{"formula": "La1 O9 Sb3", "sg": "#63", "xc": "r²SCAN", "ΔHf [eV/atom]": -2.01}
{"formula": "Sr2La3CuFe4O15", "sg": "R-3m", "xc": "r2SCAN+U", "ΔHf [eV/atom]": -2.49}
{"formula": "Ni8 W1", "sg": "#139", "xc": "r²SCAN", "ΔHf [eV/atom]": -0.01}
{"formula": "Ni5 Sr1", "sg": "#191", "xc": "r²SCAN", "ΔHf [eV/atom]": 0.02}
{"formula": "MgZrNi2", "sg": "Amm2", "xc": "vdW-DF-cx", "ΔHf [eV/atom]": -0.27}
{"formula": "Ni4 Pd2 Pt3", "sg": "#12", "xc": "r²SCAN", "ΔHf [eV/atom]": -0.04}
{"formula": "Np1 Rb1 Te3 Zn1", "sg": "#63", "xc": "r2SCAN+rVV10", "ΔHf [eV/atom]": -1.13}
{"formula": "CuCdAlTe3", "sg": "Cm", "xc": "r²SCAN", "ΔHf [eV/atom]": -0.46}
{"formula": "Ge3 Sc5", "sg": "#193", "xc": "DFT-LDA", "ΔHf [eV/atom]": -0.93}
{"formula": "ordered Hg₀.₅Zn₀.₅S₀.₇₅Se₀.₂₅", "sg": "#8", "xc": "HSE", "ΔHf [eV/atom]": -0.58}
{"formula": "Pt4 Si4 Ti3", "sg": "#71", "xc": "r²SCAN", "ΔHf [eV/atom]": -0.90}
{"formula": "Ca1 Cd1 O3 Te1 V1", "sg": "#129", "xc": "r²SCAN", "ΔHf [eV/atom]": -1.97}